First-principles data

PET-MAD-S 1.6 (machine-learned potential) gives α-Cr a cell volume of 22.89 Å³ and a number of atoms in the cell of 2. r2SCAN+rVV10 predicts that SrZrTeO6 in P312, no. 149 has a unit cell volume (Z = 1) of 132.0 Å³ and a volume per atom of 14.67 Å³.